{"compound": "orthorhombic CaVSb3", "space_group": "Pbcm", "method": "r²SCAN+rVV10", "energy above the hull (EAH) [meV atom⁻¹]": 12, "atomization energy per atom [eV/atom]": 3.65, "D(EF) [per eV per atom]": 0.21, "γ_band [mJ/(mol K²)]": 2.45, "mass per unit volume [g/cc]": 6.02, "spin-orbit-corrected formation energy per atom [eV/atom]": -0.546}
{"compound": "La6Ni2Au", "space_group": "Immm", "method": "r2SCAN", "energy above the hull (EAH) [meV atom⁻¹]": 15, "atomization energy per atom [eV/atom]": 4.37, "D(EF) [per eV per atom]": 0.84, "γ_band [mJ/(mol K²)]": 17.73, "mass per unit volume [g/cc]": 7.42, "spin-orbit-corrected formation energy per atom [eV/atom]": -0.343}